DFT results

According to HSE06, a Zn atom occupying a Ga lattice site (Zn_Ga) in α-gallium sesquioxide (space group R-3c) has a zero-phonon line energy E_ZPL for capture of an electron by the defect with charge 0 of 3.84 eV, an E_rel (e⁻ capture at q = 0) of 0.72 eV, a ⟨ħω⟩ (e⁻ capture, initial q = 0) of 63 meV, a lower limit of the Huang-Rhys parameter for electron capture at q = 0 of 11.4, a classical electron capture barrier ΔE_b (initial charge 0) of 3.39 eV and a vertical emission energy for radiative electron capture by the 0 state of 3.12 eV.